First-principles data

Task: estimate the r2SCAN result for YIn2F4 (I4/mmm).
Answer: volume of the unit cell (14 atoms) 338.4 Å³

Q: What does HSE06 give for rhombohedral GdCuO₂ (R3̄m)?
A: The volume of the unit cell (hexagonal axes, 12 atoms) is 193.6 Å³.